First-principles data

According to r2SCAN+rVV10, KLuCdPo3 (Cmcm) has a maximum eigenvalue of the hole effective-mass tensor of 1.49 mₑ, a vertical energy spacing from the valence band edge to the next band below of 0.20 eV, a minimum energy separation to the next conduction band for states near the CBM of 0.31 eV and a minimum energy spacing between the highest and second-highest valence bands near the band edge of 0.08 eV.

According to r2SCAN+rVV10, RaCd2As2 (P-3m1) has a maximum eigenvalue of the hole effective-mass tensor of 1.01 mₑ, a vertical energy spacing from the valence band edge to the next band below of 0.16 eV, a minimum energy separation to the next conduction band for states near the CBM of 0.12 eV, a minimum energy spacing between the highest and second-highest valence bands near the band edge of 0.06 eV, a mean effective mass m* of the heavier charge carrier of 0.25 mₑ and a contrast between the preferred directions of electrons and holes of 8.7.

At the r2SCAN+rVV10 level, AgBiBr4 (Imma) shows a maximum eigenvalue of the hole effective-mass tensor of 31.3 mₑ, a vertical energy spacing from the valence band edge to the next band below of 0.00 eV, a minimum energy separation to the next conduction band for states near the CBM of 0.79 eV, a minimum energy spacing between the highest and second-highest valence bands near the band edge of 0.00 eV, a largest effective mass of either carrier type along any direction of 31.3 mₑ and a DOS effective mass (electron or hole, whichever is larger) of 6.33 mₑ.

At the r2SCAN+U+rVV10 level, CdMn2Br6 (P-31m) (remark: or more) shows a maximum eigenvalue of the hole effective-mass tensor of 50 mₑ.

According to r2SCAN+rVV10, lead chloride iodide (PbICl) (Pnma) has a maximum eigenvalue of the hole effective-mass tensor of 3.24 mₑ, a vertical energy spacing from the valence band edge to the next band below of 0.42 eV, a minimum energy separation to the next conduction band for states near the CBM of 0.00 eV, a minimum energy spacing between the highest and second-highest valence bands near the band edge of 0.00 eV, a mean effective mass m* of the heavier charge carrier of 1.73 mₑ and a ratio of the larger to the smaller of the average electron and hole effective masses of 4.00.

At the DFT (r2SCAN) level, MgTeO4 (Cmmm) shows a maximum eigenvalue of the hole effective-mass tensor of 2.23 mₑ, a vertical energy spacing from the valence band edge to the next band below of 0.76 eV, a minimum same-k energy spacing from the lowest conduction band to the next near the conduction band minimum of 2.56 eV, a minimum energy spacing between the highest and second-highest valence bands near the band edge of 0.69 eV, an energy separation between the CBM and the opposite-spin conduction band edge of 0.00 eV and a magnitude of the exchange splitting of the valence band edge of 0.00 eV.

According to r2SCAN+rVV10, MoSI (F-43m) has a maximum eigenvalue of the hole effective-mass tensor of 5.69 mₑ, a m*_DOS,h of 9.79 mₑ, a vertical energy spacing from the valence band edge to the next band below of 0.00 eV and a minimum energy spacing between the highest and second-highest valence bands near the band edge of 0.00 eV.

At the r2SCAN+rVV10 level, Mn2SnS3 (P-3m1) shows a maximum eigenvalue of the hole effective-mass tensor of 0.89 mₑ, a vertical energy spacing from the valence band edge to the next band below of 1.07 eV, a minimum energy separation to the next conduction band for states near the CBM of 0.08 eV and a minimum energy spacing between the highest and second-highest valence bands near the band edge of 0.94 eV.

At the r2SCAN+rVV10 level, In2TeSe2 (I41md) shows a maximum eigenvalue of the hole effective-mass tensor of 2.07 mₑ, a vertical energy spacing from the valence band edge to the next band below of 0.00 eV, a minimum energy separation to the next conduction band for states near the CBM of 0.47 eV and a minimum energy spacing between the highest and second-highest valence bands near the band edge of 0.00 eV.

According to r2SCAN+rVV10, FeGa2Te4 (I-4) has a maximum eigenvalue of the hole effective-mass tensor of 14.93 mₑ, a vertical energy spacing from the valence band edge to the next band below of 0.68 eV, a minimum energy separation to the next conduction band for states near the CBM of 0.39 eV and a minimum energy spacing between the highest and second-highest valence bands near the band edge of 0.38 eV.

At the r2SCAN+rVV10 level, CsTaS3 (P63mc) shows a maximum eigenvalue of the hole effective-mass tensor of 1.32 mₑ, a vertical energy spacing from the valence band edge to the next band below of 0.62 eV, a minimum energy separation to the next conduction band for states near the CBM of 1.36 eV and a min[E_VB1(k) − E_VB2(k)] for the top two valence bands near the VBM of 0.46 eV.

At the DFT (r2SCAN) level, Tl2YSbS4 (P2/c) shows a maximum eigenvalue of the hole effective-mass tensor of 0.54 mₑ, a m*_DOS,h of 0.42 mₑ, a vertical energy spacing from the valence band edge to the next band below of 0.63 eV, a minimum energy spacing between the highest and second-highest valence bands near the band edge of 0.49 eV and a largest effective mass of either carrier type along any direction of 0.69 mₑ.